{"compound": "C14H18Br2N2Pd", "space_group": "P-1", "method": "r²SCAN+rVV10 shifted to the HSE06 gap", "direct absorption edge (α = 1 μm⁻¹) [eV]": 4.09, "calculated absorption onset energy minus bandgap [eV]": 0.40, "direct absorption edge (α = 10 μm⁻¹) [eV]": 4.73, "α at 589 nm (direct transitions only) [per μm]": 0.00, "ideal PCE at 0.5 μm absorber thickness (direct transitions only) [%]": 0.1}
{"compound": "SrAl2O4", "space_group": "C2", "method": "r²SCAN shifted to the HSE06 gap", "direct absorption edge (α = 1 μm⁻¹) [eV]": 6.49, "calculated absorption onset energy minus bandgap [eV]": 0.60, "direct absorption edge (α = 10 μm⁻¹) [eV]": 7.17, "α at 589 nm (direct transitions only) [per μm]": 0.00, "ideal PCE at 0.5 μm absorber thickness (direct transitions only) [%]": 0.0}
{"compound": "C24H40N2O12", "space_group": "P-1", "method": "r²SCAN+rVV10 shifted to the HSE06 gap", "direct absorption edge (α = 1 μm⁻¹) [eV]": 4.53, "calculated absorption onset energy minus bandgap [eV]": 1.30, "direct absorption edge (α = 10 μm⁻¹) [eV]": 5.02, "α at 589 nm (direct transitions only) [per μm]": 0.00, "ideal PCE at 0.5 μm absorber thickness (direct transitions only) [%]": 0.1}
{"compound": "Cs4GeP4S12", "space_group": "C2/c", "method": "r²SCAN+rVV10 shifted to the HSE06 gap", "direct absorption edge (α = 1 μm⁻¹) [eV]": 3.35, "calculated absorption onset energy minus bandgap [eV]": 0.16, "direct absorption edge (α = 10 μm⁻¹) [eV]": 4.01, "α at 589 nm (direct transitions only) [per μm]": 0.00, "ideal PCE at 0.5 μm absorber thickness (direct transitions only) [%]": 1.9}
{"compound": "C14H14B2N2O12Pt", "space_group": "P-1", "method": "r²SCAN+rVV10 shifted to the HSE06 gap", "direct absorption edge (α = 1 μm⁻¹) [eV]": 3.83, "calculated absorption onset energy minus bandgap [eV]": 0.75, "direct absorption edge (α = 10 μm⁻¹) [eV]": 4.08, "α at 589 nm (direct transitions only) [per μm]": 0.00, "ideal PCE at 0.5 μm absorber thickness (direct transitions only) [%]": 0.6}
{"compound": "monoclinic potassium yttrium tungstate", "method": "r²SCAN shifted to the HSE06 gap", "direct absorption edge (α = 1 μm⁻¹) [eV]": 5.32, "calculated absorption onset energy minus bandgap [eV]": 0.14, "direct absorption edge (α = 10 μm⁻¹) [eV]": 5.43, "α at 589 nm (direct transitions only) [per μm]": 0.00, "ideal PCE at 0.5 μm absorber thickness (direct transitions only) [%]": 0.0}
{"compound": "rhombohedral LaAlO3", "space_group": "R-3c", "method": "r²SCAN shifted to the HSE06 gap", "direct absorption edge (α = 1 μm⁻¹) [eV]": 5.81, "calculated absorption onset energy minus bandgap [eV]": 0.50, "direct absorption edge (α = 10 μm⁻¹) [eV]": 6.16, "α at 589 nm (direct transitions only) [per μm]": 0.00, "ideal PCE at 0.5 μm absorber thickness (direct transitions only) [%]": 0.0}
{"compound": "C3H5CdNO2S", "space_group": "P212121", "method": "r²SCAN+rVV10 shifted to the HSE06 gap", "direct absorption edge (α = 1 μm⁻¹) [eV]": 4.94, "calculated absorption onset energy minus bandgap [eV]": 0.41, "direct absorption edge (α = 10 μm⁻¹) [eV]": 5.31, "α at 589 nm (direct transitions only) [per μm]": 0.00, "ideal PCE at 0.5 μm absorber thickness (direct transitions only) [%]": 0.0}
{"compound": "Nb2Mn2Zn2O9", "space_group": "P-3c1", "method": "r²SCAN+U shifted to the HSE06 gap", "direct absorption edge (α = 1 μm⁻¹) [eV]": 3.87, "calculated absorption onset energy minus bandgap [eV]": 0.71, "direct absorption edge (α = 10 μm⁻¹) [eV]": 4.03, "α at 589 nm (direct transitions only) [per μm]": 0.00, "ideal PCE at 0.5 μm absorber thickness (direct transitions only) [%]": 0.3}
{"compound": "PaFr2OCl5", "space_group": "I4mm", "method": "r²SCAN+rVV10 shifted to the HSE06 gap", "direct absorption edge (α = 1 μm⁻¹) [eV]": 5.46, "calculated absorption onset energy minus bandgap [eV]": 0.21, "direct absorption edge (α = 10 μm⁻¹) [eV]": 5.71, "α at 589 nm (direct transitions only) [per μm]": 0.00, "ideal PCE at 0.5 μm absorber thickness (direct transitions only) [%]": 0.0}
{"compound": "LaVO2(IO3)4·H2O", "space_group": "P21", "method": "r²SCAN shifted to the HSE06 gap", "direct absorption edge (α = 1 μm⁻¹) [eV]": 4.35, "calculated absorption onset energy minus bandgap [eV]": 0.05, "direct absorption edge (α = 10 μm⁻¹) [eV]": 4.77, "α at 589 nm (direct transitions only) [per μm]": 0.00, "ideal PCE at 0.5 μm absorber thickness (direct transitions only) [%]": 0.0}
{"compound": "K2CsBO3", "space_group": "Pmmn", "method": "r²SCAN shifted to the HSE06 gap", "direct absorption edge (α = 1 μm⁻¹) [eV]": 5.39, "calculated absorption onset energy minus bandgap [eV]": 0.94, "direct absorption edge (α = 10 μm⁻¹) [eV]": 6.13, "α at 589 nm (direct transitions only) [per μm]": 0.00, "ideal PCE at 0.5 μm absorber thickness (direct transitions only) [%]": 0.0}
{"compound": "Be2Nd2SiO7", "space_group": "P-421m", "method": "r²SCAN shifted to the HSE06 gap", "remark": "4f levels left out", "direct absorption edge (α = 1 μm⁻¹) [eV]": 6.87, "calculated absorption onset energy minus bandgap [eV]": 0.17, "direct absorption edge (α = 10 μm⁻¹) [eV]": 7.29, "α at 589 nm (direct transitions only) [per μm]": 0.00, "ideal PCE at 0.5 μm absorber thickness (direct transitions only) [%]": 0.0}
{"compound": "AlBe2LiSe4", "space_group": "I-42m", "method": "r²SCAN shifted to the HSE06 gap", "direct absorption edge (α = 1 μm⁻¹) [eV]": 4.36, "calculated absorption onset energy minus bandgap [eV]": 0.71, "direct absorption edge (α = 10 μm⁻¹) [eV]": 4.93, "α at 589 nm (direct transitions only) [per μm]": 0.00, "ideal PCE at 0.5 μm absorber thickness (direct transitions only) [%]": 0.0}
{"compound": "Ag2NaCs3H6", "space_group": "P-3m1", "method": "r²SCAN shifted to the HSE06 gap", "direct absorption edge (α = 1 μm⁻¹) [eV]": 3.16, "calculated absorption onset energy minus bandgap [eV]": 0.34, "direct absorption edge (α = 10 μm⁻¹) [eV]": 3.87, "α at 589 nm (direct transitions only) [per μm]": 0.00, "ideal PCE at 0.5 μm absorber thickness (direct transitions only) [%]": 2.7}
{"compound": "kagome-staircase manganese orthovanadate", "method": "r²SCAN+U shifted to the HSE06 gap", "direct absorption edge (α = 1 μm⁻¹) [eV]": 3.07, "calculated absorption onset energy minus bandgap [eV]": 0.09, "direct absorption edge (α = 10 μm⁻¹) [eV]": 3.43, "α at 589 nm (direct transitions only) [per μm]": 0.00, "ideal PCE at 0.5 μm absorber thickness (direct transitions only) [%]": 3.6}